We ran r2SCAN shifted to the HSE06 gap on CsRb<sub>2</sub>Sn<sub>2</sub>F<sub>7</sub> in C2/m and found that its refractive index at 589 nm (along a) is 1.60, its refractive index at 589 nm (along b) is 1.64 and its refractive index at 589 nm (perpendicular to the ab plane) is 1.65.
When Ba<sub>3</sub>CaRuO<sub>6</sub> in R-3c is calculated with r2SCAN shifted to the HSE06 gap, the refractive index at 589 nm (across c) is 2.12 and the refractive index at 589 nm (along c) is 2.17.
We ran r2SCAN+rVV10 shifted to the HSE06 gap on C<sub>18</sub>H<sub>16</sub>FNO<sub>2</sub>S<sub>2</sub> in P-1 and found that its refractive index at 589 nm (at 23° from b) is 1.60, its refractive index at 589 nm (at 13° from c) is 1.91 and its refractive index at 589 nm (at 40° from a) is 2.06.
When Pr2US5 in Pnma is calculated with r2SCAN shifted to the HSE06 gap, the refractive index at 589 nm (along a) is 2.87, the refractive index at 589 nm (along b) is 3.01 and the refractive index at 589 nm (along c) is 2.97.
When Pr<sub>2</sub>GeBrCl in P3m1 is calculated with r2SCAN+rVV10 shifted to the HSE06 gap, the refractive index at 589 nm (across c) is 1.67 and the refractive index at 589 nm (along c) is 3.38.
We ran r2SCAN shifted to the HSE06 gap on ordered Sr<sub>0.5</sub>Ca<sub>0.5</sub>H<sub>2</sub> in Pnma and found that its refractive index at 589 nm (along a) is 2.01, its refractive index at 589 nm (along b) is 1.97 and its refractive index at 589 nm (along c) is 2.00.
When VPS<sub>4</sub> in P-1 is calculated with r2SCAN+rVV10 shifted to the HSE06 gap, the refractive index at 589 nm (at 14° from c) is 2.44, the refractive index at 589 nm (at 5° from b) is 2.72 and the refractive index at 589 nm (nearly perpendicular to the bc plane) is 2.93.
When Mn<sub>5</sub>Si<sub>4</sub>O<sub>14</sub> in P-1 is calculated with r2SCAN+U shifted to the HSE06 gap, the refractive index at 589 nm (perpendicular to the bc plane) is 1.74, the refractive index at 589 nm (at 26° from b) is 1.95 and the refractive index at 589 nm (at 12° from c) is 2.01.
We ran r2SCAN+U shifted to the HSE06 gap on Cs2UCl6 in P-3m1 and found that its refractive index at 589 nm (across c) is 1.74 and its refractive index at 589 nm (along c) is 1.72.
We ran r2SCAN shifted to the HSE06 gap on NpTaO<sub>4</sub> in P2/c and found that its refractive index at 589 nm (perpendicular to the ab plane) is 2.56, its refractive index at 589 nm (along b) is 2.65 and its refractive index at 589 nm (along a) is 2.85.
We ran r2SCAN+rVV10 shifted to the HSE06 gap on TlIn<sub>2</sub>GaBr<sub>4</sub> in P2/m and found that its refractive index at 589 nm (along b) is 2.72, its refractive index at 589 nm (at 32° from a) is 2.73 and its refractive index at 589 nm (at 13° from c) is 2.74.
When rhombohedral silver bismuth diselenide is calculated with r2SCAN shifted to the HSE06 gap+SOC, the refractive index at 589 nm (across c) is 5.86 and the refractive index at 589 nm (along c) is 6.26.
We ran r2SCAN shifted to the HSE06 gap on Na<sub>4</sub>BiInO<sub>6</sub> in C2 and found that its refractive index at 589 nm (nearly perpendicular to the ab plane) is 1.91, its refractive index at 589 nm (along b) is 1.97 and its refractive index at 589 nm (at 4° from a) is 1.97.
When BaZnO<sub>2</sub> (barium zinc oxide) in Pna2<sub>1</sub> is calculated with r2SCAN shifted to the HSE06 gap, the refractive index at 589 nm (along a) is 2.01, the refractive index at 589 nm (along b) is 1.94 and the refractive index at 589 nm (along c) is 1.93.
We ran r2SCAN+rVV10 shifted to the HSE06 gap on Tl3Bi2PuTe6 in C2/m and found that its refractive index at 589 nm (at 50° from c) is 5.09, its refractive index at 589 nm (at 32° from b) is 5.35 and its refractive index at 589 nm (at 22° from a) is 5.42.
When Na<sub>2</sub>HAt in P4/nmm is calculated with r2SCAN shifted to the HSE06 gap, the refractive index at 589 nm (across c) is 1.97 and the refractive index at 589 nm (along c) is 1.98.